First-principles data

DFT (r2SCAN) run on Hf3C2As (space group P63/mmc) finished: unit cell volume = 175.9 Å³, number of atoms in the cell = 12, volume per atom = 14.66 Å³